DFT results

Formula, Space group, Method, Result
SnGe4, R3m, GFN1-xTB (tight binding), "volume of the unit cell (hexagonal axes, 30 atoms) 775.9 Å³"
orthorhombic VSn2, "Fddd, no. 70", DFT-PBE, volume of the unit cell (48 atoms) 985.0 Å³; volume per atom 20.52 Å³
pyrite-type PtP2, -, DFT-PBEsol, volume of the unit cell (Z = 4) 184.6 Å³
monoclinic La3YAu4Sn4, "C2/m, no. 12", PET-OMat-S (machine-learned potential), volume of the unit cell 626.2 Å³; number of atoms in the cell 24